First-principles data

[DFT (r2SCAN)] cubic palladium diselenide: unit cell volume = 242.5 Å³, number of formula units Z = 4, volume per atom = 20.21 Å³
[DFT (PBE)] Ti2VCN2 [P-3m1] (remark: doubtful): unit cell volume (Z = 1) = 56.85 Å³
[PET-MAD-S 1.6 (machine-learned potential)] ScAl3N4 [P3m1]: cell volume (8 atoms) = 91.01 Å³, volume per atom = 11.38 Å³
[DFT (PBEsol)] Sr3Al2As4 [C2/c]: cell volume V (Z = 4) = 946.5 Å³, volume per atom = 26.29 Å³
[DFT (PBEsol)] Fe3Co2Mn [P-3m1]: cell volume (Z = 1) = 66.29 Å³, volume per atom = 11.05 Å³
[DFT (PBE)] Al2NP [P3m1]: volume of the conventional unit cell = 61.07 Å³, number of atoms in the cell = 4, volume per atom = 15.27 Å³
[GFN1-xTB (tight binding)] Ga7Sb2As5 [R3m]: volume of the unit cell (hexagonal axes, Z = 3) = 1071 Å³
[DFT (r2SCAN)] calcite-type GaBO3 [R-3c]: volume of the conventional unit cell (hexagonal axes) = 258.3 Å³, number of formula units Z = 6
[SevenNet-0 (machine-learned potential)] Fe5Al2 [R-3m]: cell volume V (hexagonal axes, Z = 3) = 251.4 Å³
[hybrid DFT (HSE06)] LiBeP [P4/nmm]: unit cell volume (6 atoms) = 77.34 Å³
[hybrid DFT (HSE06)] NiCo2TiO6 [R3]: unit cell volume (hexagonal axes) = 273.8 Å³, number of atoms in the cell = 30, volume per atom = 9.126 Å³
[vdW-DF2] ZrNAt [Pmmn]: unit cell volume (Z = 2) = 166.8 Å³, volume per atom = 27.81 Å³